| Formula | Symmetry | Case | Method | Remark | Result |
|---|---|---|---|---|---|
| CaY3Zr2N6 | C2/m | (100) surface, 21.3 Å film | DFT-HSE06 | doubtful: it includes the strain energy of another functional's geometry | surface energy per unit area 1.29 J/m² |
| Y8GeAs3Te4 | R-3m | - | r2SCAN+rVV10 | - | CIELAB lightness 61; CIE a* 2; CIE 1976 b* coordinate -4; CIELAB chroma 5 |
| monoclinic ZrO2 | P21/c | Ti in an interstitial position (Ti_i) | r2SCAN with HSE06 band edges | - | transition level (+4/+3) above Ev 2.50 eV; transition level (+4/+3) below Ec 2.70 eV; triple donor level (+3/+2) above Ev 3.10 eV; triple donor level (+3/+2) below Ec 2.11 eV; double donor level (+2/+1) above Ev 3.93 eV; double donor level (+2/+1) below Ec 1.27 eV |
| Mg2HgZn2O5 | R3m | - | DFT-r2SCAN | - | CBM effective mass 0.20 mₑ |